First-principles data

Crystal; Symmetry; Theory; Result
Fr₂K(CO₃)₂; #12; r2SCAN meta-GGA; "unit cell volume 414.0 Å³; number of atoms in the cell 22; volume per atom 18.82 Å³"
monoclinic InGaO₃; -; DFT (PBEsol); volume of the unit cell (20 atoms) 247.6 Å³
cubic potassium cadmium fluoride; #221; MACE-MPA-0 (machine-learned potential); cell volume V (5 atoms) 90.05 Å³
Ba₄Hf₃O₁₀; #139; PBE0; "unit cell volume 524.6 Å³; number of formula units Z 2"